Task: estimate the rVV10 result for SiH3Br (Cmc21).
Answer: CBM effective mass 0.58 mₑ

Task: estimate the r²SCAN result for KAuP$_2$ (C2/c).
Answer: CBM effective mass 0.30 mₑ

Q: What does r²SCAN+rVV10 give for C8H12BClN4Se2Zn (P-1)?
A: The CBM effective mass is 2.10 mₑ.

Q: What does GGA-PBEsol give for YSc2In2N5 (C2/m)?
A: The CBM effective mass is 0.48 mₑ.

Q: What does r²SCAN+D3(BJ)-ATM give for Na$_3$ScP$_2$O$_8$ (C2/m) (remark: doubtful)?
A: The CBM effective mass is 3.04 mₑ.

Q: What does r²SCAN+rVV10 give for C$_{13}$H$_{18}$N$_6$O (P-1)?
A: The CBM effective mass is 6.20 mₑ.

Task: estimate the r²SCAN+rVV10 result for Cs$_3$Y$_2$I$_9$ (P6$_3$/mmc).
Answer: CBM effective mass 0.91 mₑ

Q: What does r²SCAN+U+rVV10 give for Li$_2$TlMnCl$_6$ (P-1)?
A: The CBM effective mass is 1.70 mₑ.

Task: estimate the r²SCAN result for NaPr$_2$OsO$_6$ (P2$_1$/c).
Answer: CBM effective mass 12.00 mₑ

Task: estimate the r²SCAN+rVV10 result for K$_2$NaAlP$_2$ (Ibam).
Answer: CBM effective mass 0.50 mₑ

Task: estimate the r²SCAN+U result for CuMg$_{14}$NiO$_{16}$ (Pmmm).
Answer: CBM effective mass 2.90 mₑ

Q: What does LDA give for Cs$_4$Au$_2$PBi (Amm2)?
A: The CBM effective mass is 0.39 mₑ.